Calculated properties

Q: What does PBEsol give for Zr3CoNi2Zn3 (P-62m, No. 189)?
A: The K0 is 148 GPa.

Task: estimate the r2SCAN+rVV10 result for MgSnAsP (Cc).
Answer: K0 60 GPa

Q: What does r2SCAN+rVV10 give for CuIn5S8 (F-43m)?
A: The K0 is 80 GPa.

Q: What does r2SCAN+rVV10 give for BaPdZnSb2 (P4/nmm)?
A: The K0 is 67 GPa.

Q: What does PBE+U give for HoMnO3 (P63cm, No. 185)?
A: The K0 is 148 GPa.

Q: What does r2SCAN+U+rVV10 give for Cr2XeF10 (P-1, No. 2)?
A: The K0 is 23 GPa.

Task: estimate the r2SCAN result for Ti3IrTe6 (R-3, No. 148).
Answer: K0 56 GPa

Task: estimate the r2SCAN result for Ba2Ge (P-62m).
Answer: K0 25 GPa

Q: What does r2SCAN give for Ta2Rh2GaSb (I-42d, No. 122)?
A: The K0 is 185 GPa.

Q: What does r2SCAN give for TiTaB2 (P21/m, No. 11)?
A: The K0 is 257 GPa.

Task: estimate the r2SCAN+rVV10 result for Ba4SbPO (I4mm).
Answer: K0 40 GPa

Q: What does EAM (force field) give for PtCoCu2Al6 (P3m1, No. 156)?
A: The K0 is 87 GPa.

Task: estimate the r2SCAN result for WCrP (Pnma).
Answer: K0 247 GPa

Task: estimate the r2SCAN result for cubic YSn3.
Answer: K0 63 GPa

Q: What does HSE06 give for γ-Ni31Si12?
A: The K0 is 216 GPa.

Q: What does r2SCAN+U give for MgMnF6 (R-3, No. 148)?
A: The K0 is 32 GPa.

Q: What does r2SCAN+rVV10 give for La2MgAl3 (R-3m, No. 166)?
A: The K0 is 62 GPa.

Q: What does r2SCAN give for SrCo4Si6 (I-42m)?
A: The K0 is 151 GPa.

Task: estimate the r2SCAN+rVV10 result for Ba3Au2Zn2Sb4 (P-3m1).
Answer: K0 50 GPa

Q: What does r2SCAN give for L12 MnPt3?
A: The K0 is 228 GPa.

Q: What does r2SCAN+rVV10 give for Bi2Se2S (Pnma, No. 62)?
A: The K0 is 36 GPa.

Q: What does r2SCAN give for Cu3O2(BO3) (P21/c, No. 14)?
A: The K0 is 68 GPa.

Q: What does r2SCAN give for Pd4InBi (C2/m, No. 12)?
A: The K0 is 126 GPa.

Q: What does r2SCAN give for Bi2TeSe2 (R3m, No. 160)?
A: The K0 is 22 GPa.

Task: estimate the r2SCAN result for MgCoNi (Amm2).
Answer: K0 128 GPa

Task: estimate the SevenNet-0 (machine-learned potential) result for TiAuZn2 (P4/mmm, No. 123).
Answer: K0 133 GPa

Q: What does LDA give for KScTe2 (P63/mmc, No. 194)?
A: The K0 is 37 GPa.

Task: estimate the r2SCAN result for Sc6RuGa5 (Cmmm).
Answer: K0 96 GPa

Q: What does r2SCAN give for KIrTe2 (R-3m, No. 166)?
A: The K0 is 49 GPa.

Task: estimate the PET-OMat-S (machine-learned potential) result for Nb2WVC4 (P3m1, No. 156).
Answer: K0 299 GPa

Task: estimate the r2SCAN result for La4ZnGa2 (R-3m).
Answer: K0 43 GPa

Task: estimate the r2SCAN result for Tl2S3 (Cc).
Answer: K0 20 GPa